compound	symmetry	case	functional	remark	uniaxial stress σ (positive in tension) [GPa]
Sn2GeSi	P-4m2	+2% uniaxial strain along [001]	DFT-PBEsol	doubtful	1.341